Simulation summary

[r²SCAN] Ca3In11 in Immm: shear modulus = 9.2 GPa, tensile modulus = 25.8 GPa, Poisson ratio = 0.40, ρ = 6.06 g/cm³, inverse volume compressibility = 42.3 GPa, AU = 0.69